{"compound": "Hf5SnSe12", "space_group": "F222", "method": "DFT-r2SCAN", "remark": "doubtful", "mean electronic relative permittivity": 10.44, "long-wavelength refractive index (mean over directions)": 3.231}
{"compound": "Ag2Sc2SSe3", "space_group": "C2", "method": "DFT-PBEsol", "mean electronic relative permittivity": 7.448, "long-wavelength refractive index (mean over directions)": 2.729}